## Mn3CoRu2As3 in No. 38
r2SCAN results
remark: metallic, and in good metals electrons carry most of the heat
bulk over shear modulus: 2.31
longitudinal sound speed: 5.32 km/s
transverse sound speed: 2.79 km/s
mean sound speed: 3.12 km/s
Debye temperature: 384 K
minimum lattice thermal conductivity: 1.0 W/(m K)

## MnFeV4O12 in No. 5
r²SCAN+U results
bulk over shear modulus: 2.20
longitudinal sound speed: 5.27 km/s
transverse sound speed: 2.80 km/s
mean sound speed: 3.13 km/s
Debye temperature: 388 K
minimum lattice thermal conductivity: 1.0 W/(m K)